When nickel telluride (NiTe2) (#205) is calculated with DFT-r2SCAN (remark: doubtful: the k-mesh, or the interpolation on it, may be too coarse), the mean linear thermal expansion coefficient at 300 K is 16.99 10⁻⁶/K and the mean Grüneisen parameter at 300 K is 2.175.